CoNiRuV (Pmmm)
functional: PBEsol
conventional cell volume (4 atoms): 46.08 Å³
volume per atom: 11.52 Å³